Calculated properties

SevenNet-0 (machine-learned potential) predicts that tetragonal Ta-Mo-W-Co compound Ta$_{2}$MoWCo$_{8}$ [P-4m2, #115] has a cell volume V (12 atoms) of 149.0 Å³.
EAM (force field) predicts that cubic Mo-Ni compound Mo$_{3}$Ni [Pm-3m, #221] has a cell volume V of 63.26 Å³ and a number of atoms in the cell of 4.
PBE gives tetragonal Sr$_{4}$Pd$_{8}$As$_{4}$BiSbP$_{2}$ [I4mm, #107] a cell volume V (40 atoms) of 842.3 Å³.
r2SCAN+rVV10 predicts that CaC2-type LaC$_{2}$ has a cell volume V of 101.7 Å³, a number of atoms in the cell of 6 and a volume per atom of 16.95 Å³.